Simulation summary

* MnNiGaSb (P3m1): r²SCAN+rVV10 magnetic moment 0.00 μB per formula unit
* AgBi23Al8O48 (Pm): r²SCANh magnetic moment 0.00 μB per formula unit